crystal  symmetry  case  theory  remark  result
double perovskite La2NiRuO6  -  La diffusion via vacancies, ion charge: 3, path: the easiest  r2SCAN+U on a learned potential's paths  -  migration barrier 2.41 eV
GeO2  P42/mnm  He migration by the interstitial mechanism, rutile, charge 0  HSE06  -  barrier to migration in the [0 0 1] direction 0.15 eV
anatase titanium dioxide  -  interstitial Zn diffusion, 2+ charge state  HSE06  this method missed its lab check  activation energy for 3D migration 0.67 eV
BaLa2O4  Pnma  O migration by the vacancy mechanism, charge: -2, path: the easiest  r2SCAN on a learned potential's paths  -  migration barrier 0.41 eV
wurtzite zinc oxide  -  interstitial Fe diffusion, 3+ charge state, unpaired electrons: 5  RPA+ on r2SCAN's orbitals  In r2SCAN a form with the displaced host atom further from the guest, or the host further rearranged, lies up to 0.3 eV below the lowest compact form; this method missed its lab check  ΔE_m for migration in the (0 0 1) plane 1.24 eV
SrS  -  Sr migration by the vacancy mechanism, rock-salt, charge -2  CCSD(T) embedded in RPA+  not checked against measurements  migration barrier for the shortest hop (4.27 Å) 1.98 eV
rocksalt magnesium oxide  Fm-3m, #225  O-vacancy-assisted migration of O-site S, 2+ charge state  HSE06  -  migration barrier for 3D diffusion 2.37 eV; maximum E_saddle among steps that move the dopant 1.91 eV